## orthorhombic Sr<sub>3</sub>Pd<sub>2</sub>Au<sub>2</sub>Si<sub>4</sub> (#71)
r2SCAN results
optical reflectivity R at 450 nm: 41 %
optical reflectivity R at 550 nm: 50 %
optical reflectivity R at 633 nm: 52 %
optical reflectivity R at 650 nm: 52 %

## tetragonal TaVMn<sub>2</sub>Ir<sub>2</sub>Al<sub>2</sub> (#115)
r2SCAN results
optical reflectivity R at 450 nm: 59 %
optical reflectivity R at 550 nm: 58 %
optical reflectivity R at 633 nm: 59 %
optical reflectivity R at 650 nm: 59 %

## cubic HfNiPtAl (#216)
r2SCAN results
optical reflectivity R at 450 nm: 41 %
optical reflectivity R at 550 nm: 42 %
optical reflectivity R at 633 nm: 33 %
optical reflectivity R at 650 nm: 32 %

## tetragonal BaPd<sub>2</sub>SnSb (#129)
r2SCAN results
optical reflectivity R at 450 nm: 24 %
optical reflectivity R at 550 nm: 58 %
optical reflectivity R at 633 nm: 64 %
optical reflectivity R at 650 nm: 63 %